Computed values

vdW-DF3-opt2 gives La2SSeH2 [#164] a cell volume of 111.5 Å³ and a number of atoms in the cell of 6. DFT (r2SCAN) predicts that Sc2CuSi2 [P4/mbm] has a unit cell volume of 165.4 Å³ and a number of atoms in the cell of 10. HISS predicts that ScAl5As5Se [#1] has a volume of the conventional unit cell of 222.8 Å³, a number of atoms in the cell of 12 and a volume per atom of 18.56 Å³. HSE12 gives Rh2As [Fm-3m] a volume of the conventional unit cell of 179.5 Å³ and a number of formula units Z of 4. DFT (r2SCAN) gives Sc2RhZn [P4/mmm] a unit cell volume (4 atoms) of 70.08 Å³. hybrid DFT (HSE06) gives V6ZnSb [#200] a unit cell volume of 111.7 Å³ and a number of atoms in the cell of 8. DFT (PBE) predicts that Mg4Ti4B6O5 [P-3m1] has a conventional cell volume of 175.0 Å³ and a number of formula units Z of 1. DFT (r2SCAN) predicts that AuIn4P2 [#12] has a conventional cell volume (14 atoms) of 336.5 Å³.